Simulation summary

At the PBEsol level, Sc2Pt6B [Fm-3m] shows a unit cell volume (36 atoms) of 538.3 Å³. At the MACE-MPA-0 (machine-learned potential) level, ZrGe3O8 [P2/m] shows a conventional cell volume of 127.2 Å³ and a number of atoms in the cell of 12. According to r2SCAN, NiAuS2 [R-3m] has a unit cell volume (hexagonal axes) of 211.2 Å³ and a number of atoms in the cell of 12. At the r2SCAN level, Sm4Cd3 [R-3] shows a cell volume (hexagonal axes) of 1181 Å³ and a number of atoms in the cell of 42. At the r2SCAN level, Ge4MgSSe4 [R3m] shows a volume of the unit cell (hexagonal axes, 30 atoms) of 681.3 Å³. At the r2SCAN level, MgCd2S3 [Cmc21] shows a volume of the conventional unit cell of 586.5 Å³ and a number of formula units Z of 4. At the PBEsol level, RbPbSbBr2Cl4 [C2] shows a unit cell volume of 655.6 Å³ and a number of formula units Z of 2. At the r2SCAN level, B2O3 [Cc] shows a cell volume V (Z = 8) of 423.2 Å³. According to PBEsol, ZrAgZn2 [F-43m] has a unit cell volume (Z = 4) of 263.3 Å³. At the PBEsol level, NaSc2BiO6 [R3] shows a volume of the unit cell (hexagonal axes) of 382.3 Å³ and a number of atoms in the cell of 30. According to LAK, Si [P42/ncm] has a volume of the conventional unit cell (12 atoms) of 252.4 Å³ and a volume per atom of 21.03 Å³. At the r²SCAN+U level, CeP2O7 [Pa-3] shows a unit-cell volume of 692.0 Å³, a number of atoms in the cell of 40 and a volume per atom of 17.30 Å³. At the r²SCAN+rVV10 level, Y3RuSb6 [Pbcm] shows a volume of the conventional unit cell (40 atoms) of 1031 Å³ and a volume per atom of 25.78 Å³. At the PBEsol level, In2AlAs3 [P3m1] shows a cell volume V (6 atoms) of 158.2 Å³. At the r2SCAN level, Nb4RhPt3 [P4/mmm] shows a cell volume V of 128.3 Å³ and a number of formula units Z of 1. According to r²SCAN+U, CdFeSc4O8 [F-43m] has a cell volume V of 704.5 Å³ and a number of formula units Z of 4.